When rhombohedral Ge6SiTe7 (R-3) is calculated with r2SCAN+rVV10, the volume of the conventional unit cell (hexagonal axes, 84 atoms) is 2365 Å³ and the volume per atom is 28.16 Å³.
When ScInN2 (P-4m2) is calculated with revPBE, the volume of the conventional unit cell is 62.95 Å³ and the number of formula units Z is 1.
We ran r2SCAN on Ta2ZrV2N5 (P3m1) and found that its volume of the conventional unit cell is 102.0 Å³ and its number of atoms in the cell is 10.
When hexagonal Hf2O3Ti (P-62m) is calculated with r2SCAN, the volume of the conventional unit cell (Z = 2) is 140.4 Å³ and the volume per atom is 11.70 Å³.
When hexagonal BaPt4Zn6 (P-6m2) is calculated with r2SCAN, the volume of the conventional unit cell (Z = 1) is 192.5 Å³.
We ran PBEsol on trigonal AsGaInSb (P3m1) and found that its volume of the conventional unit cell is 114.1 Å³ and its number of atoms in the cell is 4.
We ran PET-OMat-S (machine-learned potential) on monoclinic Cu2Sc2Zn3 (C2/m) and found that its volume of the conventional unit cell (14 atoms) is 226.1 Å³.
When orthorhombic AgY2 (Cmcm) is calculated with r2SCAN, the volume of the conventional unit cell is 321.8 Å³, the number of atoms in the cell is 12 and the volume per atom is 26.82 Å³.